Compound & Symmetry & Method & Remark & Total magnetic moment per formula unit [μB] \\
\hline
YCuGeS$_{3}$ & Cmcm & HSE06 & - & 0.00 \\
perovskite ScVO$_{3}$ & - & HSE06 & - & 0.00 \\
Ba2IrSiC6 & P-6m2 & r2SCAN & - & 0.00 \\
SrCaCu4O4 & I-4m2 & r2SCAN & - & 0.00 \\
LaNiHg & Cmcm & r2SCAN & - & 0.00 \\
FePd9O10 & P2/m & r2SCAN+U & the magnetic order is undecided & 4.01 \\
tetragonal Na$_{3}$PS$_{4}$ & - & HSE06 & - & 0.00 \\
CaRhGe3 & Pm-3n & PBEsol & - & 0.00 \\
RbRhGe & P4/nmm & r2SCAN & - & 0.00 \\
Rb$_{3}$Cr(O$_{2}$)$_{4}$ & I-42m & r2SCAN & the magnetic order is undecided & 1.00 \\
NiFe$_{2}$F$_{6}$ & C2/m & r2SCAN+U & - & 0.00 \\
NiMnS$_{2}$ & I-42d & r2SCAN & - & 3.0 \\